With r2SCAN+U+rVV10 shifted to the HSE06 gap, we obtain for CrRe2O8 (chromium rhenium oxide) (C2/m) a refractive index at long wavelengths of 2.73, an electronic permittivity of 7.44, a birefringence at long wavelengths of 1.192, a birefringence at 589 nm of 1.828, an onset of direct absorption at 1 per μm of 1.18 eV and a calculated onset above band gap of 0.11 eV.
With r2SCAN+rVV10 shifted to the HSE06 gap, we obtain for C4H6N4 (C2/c) a refractive index at long wavelengths of 1.83, an electronic permittivity of 3.36, a refractive index at 589 nm of 1.90, a birefringence at long wavelengths of 0.529, a birefringence at 589 nm of 0.599 and a Abbe number of 15.
With r2SCAN shifted to the HSE06 gap, we obtain for KNaIrF6 (potassium sodium iridium fluoride) (P312) a refractive index at long wavelengths of 1.48, an electronic permittivity of 2.18, a refractive index at 589 nm of 1.51, a birefringence at long wavelengths of 0.023, a birefringence at 589 nm of 0.047 and an onset of direct absorption at 1 per μm of 2.25 eV.
With r2SCAN+rVV10 shifted to the HSE06 gap, we obtain for C5H3ClCuN2O2 (Pbcm) a refractive index at long wavelengths of 1.82, an electronic permittivity of 3.31, a refractive index at 589 nm of 1.88, a birefringence at long wavelengths of 0.309, a birefringence at 589 nm of 0.335 and a Abbe number of 16.
With r2SCAN+rVV10 shifted to the HSE06 gap, we obtain for As1 I1 Zn2 (I-42d) a refractive index at long wavelengths of 2.60, an electronic permittivity of 6.77, a refractive index at 589 nm of 2.86, a birefringence at long wavelengths of 0.006, a birefringence at 589 nm of 0.010 and an onset of direct absorption at 1 per μm of 2.35 eV.
Calculations on ErAcPdSe3 (erbium actinium palladium selenide) (P2_1/m) with r2SCAN+rVV10 shifted to the HSE06 gap yield a refractive index at long wavelengths of 2.99, an electronic permittivity of 8.94, a refractive index at 589 nm of 3.29, a birefringence at long wavelengths of 0.066, a birefringence at 589 nm of 0.279 and an onset of direct absorption at 1 per μm of 1.38 eV.
Calculations on Ca3VI8 (calcium vanadium iodide) (R-3m) with r2SCAN+U+rVV10 shifted to the HSE06 gap yield a refractive index at long wavelengths of 1.95, an electronic permittivity of 3.81, a refractive index at 589 nm of 2.00, a birefringence at long wavelengths of 0.028, a birefringence at 589 nm of 0.032 and a Abbe number of 26.
Calculations on C15H20N2O3 (Cc) with r2SCAN+rVV10 shifted to the HSE06 gap yield a refractive index at long wavelengths of 1.74, an electronic permittivity of 3.02, a refractive index at 589 nm of 1.78, a birefringence at long wavelengths of 0.387, a birefringence at 589 nm of 0.446 and a Abbe number of 22.